Calculated properties

Task: estimate the r2SCAN meta-GGA result for Dy$_{5}$Si$_{3}$B [P6$_{3}$/mcm, #193].
Answer: average net Bader charge per Dy atom 1.46 e, average net Bader charge per Si atom -1.89 e and average net Bader charge per B atom -1.63 e

Q: What does r2SCAN meta-GGA give for Rh$_{5}$GaAl$_{2}$ [Pbam, #55]?
A: The unscreened plasma energy of the conduction electrons is 2.85 eV, the lowest principal unscreened plasma frequency is 2.26 eV, the energy of the lowest plasmon mode is 19.96 eV, the Q$_{LSP}$ (−ε′/ε″) at 633 nm is 0.06, the solar absorptivity of the opaque material is 37 % and the visible light transmittance of a 10 nm film is 17 %.

Task: estimate the r²SCAN+rVV10 result for a film of hexagonal NbN(10$\bar{1}$1) on hexagonal CdS(10$\bar{1}$0) (remark: this method failed a lab check: work of separation).
Answer: ideal work of separation (W$_{sep}$) 2.02 J/m2

Task: estimate the r2SCAN meta-GGA result for Y$_{2}$MgPdO$_{6}$ [R$\bar{3}$, #148].
Answer: EFG tensor eigenvalue V$_{zz}$ for Y 13.2 ×10²¹ V/m², asymmetry parameter of the electric field gradient at Y 0.00, EFG tensor eigenvalue V$_{zz}$ for Mg 0.81 ×10²¹ V/m², asymmetry parameter of the electric field gradient at Mg 0.00, magnitude of the Mg quadrupole coupling constant 3.89 MHz and highest NQR transition frequency for Mg 1.17 MHz

Task: estimate the PBEsol on HSE06 bands + spin-orbit coupling result for free holes in chalcopyrite ZnSiP$_{2}$ [I$\bar{4}$2d, #122] (remark: The power factor isn't converged with the carriers' mesh of wavevectors).
Answer: total DOS mass m$_{d}$* at room temperature 0.50 m_e, effective density of states (300 K) 0.90 ×10¹⁹ per cm³, S (model, 1e18 cm⁻³, 300 K) 380 uV/K, highest model-predicted power factor (PF) at room temperature 22 μW/(cm K²), optical dielectric constant 9.40 and ε$_{s}$ 11.1

Q: What does HSE06 hybrid DFT give for Cs2V4O9 [I-42d]?
A: The size of the largest magnetic moment inside any vanadium atomic sphere is 0.69 μ_B.

Task: estimate the r2SCAN meta-GGA result for La2Rh [R-3m].
Answer: modulus of rigidity (G) 13.2 GPa, tensile modulus 33.9 GPa, Poisson's coefficient ν 0.29, D$_{calc}$ 6.55 g cm⁻³, bulk modulus B 19.9 GPa and elastic anisotropy (universal index) 2.3

Q: What does r2SCAN meta-GGA give for LiLu$_{2}$NbO$_{6}$ [R3, #146]?
A: The ε$_{s}$ is 16.0.

Task: estimate the r2SCAN meta-GGA result for a defect pair of a substitutional nitrogen impurity at the oxygen site and the hydrogen interstitial in tetragonal GeO$_{2}$.
Answer: (+/0) donor level above the valence band -0.46 eV

Q: What does MVS give for the (0001) face of TiPt$_{2}$Al$_{4}$ [R$\bar{3}$m, #166] (13.8 Å thick film)?
A: The work function Φ is 4.43 eV.

Task: estimate the HSE06 hybrid DFT result for CdBe$_{3}$S$_{3}$Se [Pmm2, #25] (under uniaxial strain of +3% in the [100] direction).
Answer: volume per atom 17.7 A^3/atom

Task: estimate the r2SCAN meta-GGA result for Ta$_{4}$Co$_{2}$N [Fd$\bar{3}$m, #227].
Answer: modulus of the Co atomic spin moment with SO coupling 1.33 μ_B and net spin moment with SOC 2.98 μB per formula unit

Task: estimate the r²SCAN+U shifted to the HSE06 gap result for Ni$_{2}$InSbO$_{6}$ [R3, #146].
Answer: direct absorption onset at α = 1 μm⁻¹ 3.60 eV, calculated optical absorption onset relative to E$_{g}$ 0.66 eV, direct absorption onset at α = 10 μm⁻¹ 4.63 eV, α at 589 nm (direct transitions only) 0.00 per μm and ideal solar cell efficiency for a 0.5 μm thick absorber with direct absorption only 1.7 %

Task: estimate the r²SCAN+rVV10 result for Tl$_{2}$TaNb$_{2}$S$_{6}$ [R32, #155].
Answer: D$_{calc}$ 6.79 g cm⁻³, signed distance to the hull of all other phases (positive above) -1 meV/atom, cohesive energy E$_{c}$ 5.24 eV per atom and density of states at the Fermi level 0.26 per eV per atom

Q: What does optB86b-vdW give for 1T-TiSe$_{2}$?
A: The D$_{calc}$ is 5.30 g cm⁻³, the signed distance to the hull of all other phases (positive above) is -32 meV/atom and the density of states at the Fermi level is 0.32 per eV per atom.
Measurements on it find a density of 5.26 g/cm³ (hexagonal).

Task: estimate the r2SCAN meta-GGA result for LaMg$_{2}$In [F$\bar{4}$3m, #216].
Answer: enthalpy of formation -0.33 eV per atom

Task: estimate the r²SCAN+rVV10 result for monolayer SnS2 on CoSi2(111).
Answer: unrelaxed separation energy per unit area 0.862 J/m2, monolayer–substrate separation 2.19 Å and contact work function 5.14 eV

Task: estimate the r²SCAN+rVV10 result for C$_{3}$H$_{18}$N$_{3}$Na$_{3}$O$_{9}$S$_{3}$ [R$\bar{3}$, #148].
Answer: elastic modulus c$_{11}$ 43.0 GPa, elastic modulus c$_{12}$ 17.4 GPa, elastic modulus c$_{13}$ 15.4 GPa, elastic modulus c$_{33}$ 40.6 GPa, elastic modulus c$_{44}$ 3.3 GPa and elastic modulus c$_{14}$ -0.5 GPa

Q: What does SG4 give for Zr$_{3}$N [R$\bar{3}$c, #167]?
A: The electronic density of states near the Fermi level (within about 0.2 eV) is 0.806 states/eV per atom.

Task: estimate the WC result for MgSnSe$_{2}$ [P$\bar{6}$m2, #187] (keeping the MgZnSe$_{2}$ lattice).
Answer: calculated energy band gap 0.00 eV

Task: estimate the HISS+SOC result for the (100) face of ordered Cs$_{0.5}$Rb$_{0.5}$HCl$_{2}$ [I422, #97] (7.2 Å thick film).
Answer: calculated energy band gap 7.03 eV

Task: estimate the r2SCAN meta-GGA result for Sc$_{3}$Nb$_{3}$Ru$_{10}$B$_{4}$ [Amm2, #38].
Answer: electronic DOS at the Fermi energy 0.61 per eV per atom

Task: estimate the HSE06 with spin-orbit coupling result for Tl$_{3}$S$_{2}$ [Pm, #6].
Answer: E$_{g}$^dir − E$_{g}$ (HSE06+SOC) 0.48 eV, valence-band-edge valley splitting calculated with HSE06 0.000 meV and proportion of Rashba-type spin texture at the CB edge calculated with HSE06 85 %

Q: What does r2SCAN meta-GGA give for HfPd$_{9}$Al$_{2}$ [P4/mmm, #123]?
A: The reflectivity for light of wavelength 450 nm is 64 %, the reflectivity for light of wavelength 550 nm is 60 %, the reflectivity for light of wavelength 633 nm is 57 % and the reflectivity for light of wavelength 650 nm is 57 %.

Q: What does r2SCAN meta-GGA give for TiPt$_{8}$ [I4/mmm, #139]?
A: The reflectivity for light of wavelength 450 nm is 71 %, the reflectivity for light of wavelength 550 nm is 66 %, the reflectivity for light of wavelength 633 nm is 65 % and the reflectivity for light of wavelength 650 nm is 66 %.

Task: estimate the G0W0+BSE result for FeO4 [C2/c] (at 1.5 GPa).
Answer: lowest bright exciton energy 1.665 eV

Task: estimate the SG4 result for WRuNi2 [I-4m2].
Answer: electronic density of states near the Fermi level (within about 0.2 eV) 0.876 states/eV per atom, average band velocity magnitude at E$_{F}$ 2.803 10⁵ m/s, isotropically averaged Drude plasma energy 4.369 eV, ħω_p,ab 4.126 eV, bare c-axis plasma frequency ω$_{p}$,c 4.820 eV and (ρλ)_avg over directions 9.918 10⁻¹⁶ Ω m²

Task: estimate the HSE06 hybrid DFT result for interstitial H in BaBi2O4 [C2/m].
Answer: (+/-) transition level above the valence band 3.30 eV and (+/-) transition level below the conduction band 0.41 eV

Q: What does HSE06 hybrid DFT give for CuInSeS [I2$_{1}$2$_{1}$2$_{1}$, #24]?
A: The aa component of the lattice thermal conductivity tensor at room temperature (phonon Boltzmann equation, DFT-HSE06) is 5.77 W m-1 K-1, the κ$_{ph}$,b (300 K, HSE06 BTE) is 5.46 W m-1 K-1, the κ$_{L}$ along c at room temperature (HSE06, phonon BTE) is 5.54 W m-1 K-1, the phonon mean free path at 50% cumulative lattice thermal conductivity at room temperature (BTE, HSE06) is 191.5 nm, the isotopically pure mean κ$_{L}$ at room temperature (HSE06, BTE) is 5.61 W m-1 K-1 and the four-phonon contribution to the total scattering rate of heat-carrying phonons at room temperature (HSE06) is 18 %.

Task: estimate the PET-OMat-S (machine-learned potential) result for TiIrZnAl [F$\bar{4}$3m, #216].
Answer: enthalpy of formation -0.67 eV per atom

Task: estimate the r²SCAN + spin-orbit coupling result for Rb$_{3}$TiBr$_{7}$ [Cm, #8].
Answer: valence-band spin splitting 25 meV, α (VB spin splitting) 0.17 eV Å and spin-splitting energy ΔE (CB) 0.00 meV

Task: estimate the r2SCAN meta-GGA result for Ca$_{2}$ZnO$_{3}$ [Cmc2$_{1}$, #36] (temp. 600 K).
Answer: median group velocity of heat-carrying phonons along the direction of lowest thermal conductivity 2.3 km s⁻¹ and median heat-carrier lifetime in the least thermally conductive direction 4.0 ps